Calculated properties

| Compound | Symmetry | Case | experiment | Functional | Remark | Result |
|---|---|---|---|---|---|---|
| NiPdIn₄ | P4/mmm, tetragonal | - | - | rev-vdW-DF2 | - | density of states within about 0.2 eV of the Fermi level 0.446 states/eV per atom |
| BaBi3 | Pm-3m | (311) surface, 7.6 Å film | - | HSE12s | doubtful | density of states within about 0.2 eV of the Fermi level 0.446 states/eV per atom |
| CrPt3 | I4/mmm | on the lattice of CrAu3 | unstrained CrPt3 (Pm-3m): ordered moment 2.22 μB (for Cr, 300 K, ordered alloy) | r2SCAN | - | density of states within about 0.2 eV of the Fermi level 1.522 states/eV per atom; spin polarisation near the Fermi level 50.72 %; largest spin moment on one atom 3.578 μB |
| PdNb2Te6 | - | sheet | - | PBEsol | - | density of states within about 0.2 eV of the Fermi level 0.305 states/eV per atom |
| Ti₄Mo | I4/m, tetragonal | uniaxially strained by +1% along [100] | - | PBEsol | - | density of states within about 0.2 eV of the Fermi level 1.548 states/eV per atom; energy relative to the unstrained cell 0.411 meV/atom; uniaxial stress, positive in tension 1.090 GPa |
| ScZr₅ | Cm, monoclinic | pressurized to 1 GPa | - | HSE06 | - | density of states within about 0.2 eV of the Fermi level 0.511 states/eV per atom |
| LaZn₃Si | I4mm, tetragonal | at the lattice parameters of LaZn₃Al | - | r2SCAN | - | density of states within about 0.2 eV of the Fermi level 0.320 states/eV per atom; Drude plasma energy (mean over directions) 4.523 eV; Drude plasma energy (in the basal plane) 4.589 eV; Drude plasma energy (along c) 4.389 eV; resistivity times mean free path, ρλ (mean over directions) 17.67 10⁻¹⁶ Ω m²; resistivity times mean free path, ρλ (in the basal plane) 17.59 10⁻¹⁶ Ω m² |
| Zr5TaSiC3 | P3m1 | on the lattice of Ti5TaSiC3 | - | r2SCAN | - | density of states within about 0.2 eV of the Fermi level 0.436 states/eV per atom |
| AgZr₃ | P-6m2, hexagonal | - | - | r2SCAN | - | density of states within about 0.2 eV of the Fermi level 1.001 states/eV per atom; mean Fermi velocity 3.391 10⁵ m/s; Drude plasma energy (mean over directions) 4.211 eV; Drude plasma energy (in the basal plane) 4.198 eV; Drude plasma energy (along c) 4.237 eV; resistivity times mean free path, ρλ (mean over directions) 11.47 10⁻¹⁶ Ω m² |
| ZrAg₄(001) slab | Immm, orthorhombic | 7.3 Å thick | - | SCAN+rVV10 | - | density of states within about 0.2 eV of the Fermi level 0.440 states/eV per atom |
| Cr₂MoTe₆ | C2/m, monoclinic | - | - | rVV10 | doubtful | density of states within about 0.2 eV of the Fermi level 0.615 states/eV per atom; spin polarisation near the Fermi level 5.62 %; largest spin moment on one atom 2.474 μB |
| MoPtAl2 | P4/mmm | -3% biaxial strain in the (001) plane, other dimensions held | - | PBEsol | - | density of states within about 0.2 eV of the Fermi level 0.652 states/eV per atom; mean Fermi velocity 3.684 10⁵ m/s; energy relative to the unstrained cell 36.67 meV/atom; mean in-plane stress, positive in tension -14.53 GPa |
| SrIrSi | P4/nmm | (100) surface, 6.1 Å film | - | HSE06 | - | density of states within about 0.2 eV of the Fermi level 0.276 states/eV per atom |
| NiAs-type IrSb | - | - | - | HSE06 | - | density of states within about 0.2 eV of the Fermi level 0.365 states/eV per atom; mean Fermi velocity 9.412 10⁵ m/s |
| Nb₂GaP | R-3m, rhombohedral | - | - | LDA | - | density of states within about 0.2 eV of the Fermi level 0.599 states/eV per atom; mean Fermi velocity 4.101 10⁵ m/s |
| TiMn₄Mo | F-43m, cubic | - | - | HSE06 | doubtful: the average over energy may be far from the value at the Fermi level itself, and can even change the other way | density of states within about 0.2 eV of the Fermi level 0.784 states/eV per atom |